Computed values

formula, space group, method, result
LaSc2Cu4Al, R-3m, DFT (r2SCAN), nearest neighbours (Cu–Al) 2.47 Å; nearest neighbours (Sc–Cu) 2.63 Å; nearest neighbours (La–Cu) 3.20 Å
GeS on PtSe2, -, r2SCAN+rVV10 with HSE06 band edges, electron barrier from the lower sheet into the upper 0.904 eV